## monoclinic TaYSr2O6 in P21/c, Y-on-Sr antisite defect
r²SCAN with HSE06 band edges results
remark: further charges may be stable
(+/0) donor level above the valence band: 4.94 eV
(+/0) donor level below the conduction band: 0.54 eV

## Mg2Ru2As in P4/mbm
r2SCAN results
average Mg Bader charge: 1.57 e
average Ru Bader charge: -1.33 e
average As Bader charge: -0.49 e

## orthorhombic Ir2Hf3Y in Pmc21
r2SCAN results
electric field gradient Vzz at Y: 0.72 ×10²¹ V/m²

## tetragonal Zn2Au6Cu in P42/mnm
r2SCAN results
bare Drude plasma energy: 7.62 eV
minimum principal-axis bare plasma energy ħω_p,min: 7.30 eV
plasmonic quality factor −ε1/ε2 at 633 nm: 3.3
αs (opaque sample): 19 %
T_lum (film thickness 10 nm): 48 %
bandwidth of hyperbolic dispersion: 0.00 eV

## fibrous red phosphorus (P), substitutional Ge, site 2i at 0.29 0.37 0.33, in the growth that favours it most
r²SCAN+rVV10 with HSE06 band edges results
energy of defect formation with the Fermi level at the gap centre: 0.79 eV

## orthorhombic Ga2InN3 in Cmc21
r²SCAN+rVV10 results
modulus of rigidity (G): 90 GPa
elastic modulus (E): 231 GPa

## KSnIO6 in P312
r2SCAN results
energy above the hull (EAH): 28 meV per atom
cohesive energy (E_coh): 3.64 eV atom⁻¹
mass density: 4.38 g/cm³
formation energy with SOC: -1.138 eV atom⁻¹

## ScRhIn in Cmcm
r2SCAN results
electric field gradient Vzz at In: -5.74 ×10²¹ V/m²
EFG asymmetry (In): 0.82
magnitude of the In quadrupole coupling constant: 107 MHz
highest nuclear quadrupole resonance frequency of indium: 16.8 MHz

## SnSe2 on WSe2
r²SCAN+rVV10 with HSE06 band edges results
conduction-band edge of SnSe2 above that of WSe2: -1.49 eV

## half-Heusler NiYSb
r2SCAN results
high-frequency dielectric constant ε∞: 16.7
ionic dielectric constant: 2.99
refractive index: 4.08
birefringence magnitude: 0.000
below-bandgap Fresnel reflectance: 0.368
high-frequency polarizability α∞: 12.7 Å³ per formula unit

## rhombohedral PbLi8O6 in R-3, Pb-on-Li antisite defect, site 6c at 0 0 0.35, in the growth that favours it most
r²SCAN with HSE06 band edges results
remark: further charges may be stable
E_form at the VBM (q = +3): -4.16 eV
E_form at the VBM (q = +2): -2.15 eV

## molybdenite (MoS2) in P63/mmc, N–Nb complex (N_S–Nb_Mo)
HSE06 results
remark: shallow levels aren't counted
most positive stable charge state: 0 e
lowest stable charge state: -2 e

## C18H30Br2N6O8 in P-1
r²SCAN+rVV10 results
effective mass of electrons: 3.10 mₑ

## tetragonal AgAu8 in I4/mmm, +0.5% uniaxial strain along [110]
PET-OMat-S (machine-learned potential) results
volume per atom: 18 A^3/atom

## tetragonal Tl2RbCsBr8 in I-4
r²SCAN+rVV10 results
avg. Bader vol. (Cs): 37.4 Å^3
avg. Bader vol. (Rb): 28.7 Å^3
avg. Bader vol. (Tl): 22.8 Å^3
avg. Bader vol. (Br): 41.8 Å^3

## tetragonal Ti2ZrSi3 in I4/mmm, on the lattice of ZrPd2Si3
PBEsol results
D(E) averaged from about 0.4 eV below to about 0.4 eV above EF: 0.695 states/eV per atom